First-principles data

DFT (r2SCAN) predicts that MgZrIn2 (space group I4/mmm) has a ΔE_hull of 97 meV per atom, a cohesive energy of 3.33 eV atom⁻¹, a density of states at the Fermi level of 0.49 per eV per atom, a Sommerfeld constant without mass enhancement of 4.60 mJ/(mol K²) and a crystal density of 6.50 g cm⁻³.
DFT (r2SCAN) predicts that MgHf3Pd12 (space group P4/mmm) has a ΔE_hull of 0.0 meV per atom, a cohesive energy of 5.18 eV atom⁻¹, a density of states at the Fermi level of 0.29 per eV per atom, a Sommerfeld constant without mass enhancement of 10.9 mJ/(mol K²), a crystal density of 12.17 g cm⁻³ and a formation energy per atom including spin-orbit coupling of -0.801 eV atom⁻¹.
DFT (r2SCAN) gives Ni2ZnIn2 (space group P-3m1) a ΔE_hull of 20 meV per atom, a cohesive energy of 3.32 eV atom⁻¹, a density of states at the Fermi level of 0.38 per eV per atom, a Sommerfeld constant without mass enhancement of 4.45 mJ/(mol K²) and a crystal density of 8.51 g cm⁻³.
DFT (r2SCAN) gives W2NiIr9 (space group P4/mmm) a ΔE_hull of 14 meV per atom, a cohesive energy of 7.29 eV atom⁻¹, a density of states at the Fermi level of 0.56 per eV per atom, a Sommerfeld constant without mass enhancement of 15.8 mJ/(mol K²), a crystal density of 21.02 g cm⁻³ and a formation energy per atom including spin-orbit coupling of -0.231 eV atom⁻¹.